Calculated properties

Calculations on a native nitrogen interstitial (N<sub>i</sub>) in orthorhombic Sr<sub>2</sub>TaN<sub>3</sub> (No. 36) (at the chemical potential limit most favorable to the defect) with r2SCAN with HSE06 band edges yield a defect formation energy of the +1 charge state for E<sub>F</sub> at the valence band edge of 2.50 eV, a defect formation energy of the 0 charge state for E<sub>F</sub> at the valence band edge of 2.28 eV, a defect formation energy of the -1 charge state for E<sub>F</sub> at the valence band edge of 4.28 eV and a defect formation energy of the -3 charge state for E<sub>F</sub> at the valence band edge of 11.08 eV.